| Crystal | Theory | εs | lab value |
|---|---|---|---|
| inverse perovskite BaF₃Li | r2SCAN | 13 | static permittivity 11.71 (cubic) |